- Dy<sub>6</sub>Mn<sub>23</sub> (Fm-3m), neutral dysprosium vacancy, dysprosium chemical potential at its upper limit: DFT-r2SCAN unrelaxed formation energy 3.19 eV, change of net moment without 4f moments -2.7 μB
- BaCu2Sb2 (I4/mmm), neutral Sb vacancy, site 4d at 0 0.5 0.25, Sb-rich: DFT-r2SCAN unrelaxed formation energy 1.19 eV, change of net moment 0.0 μB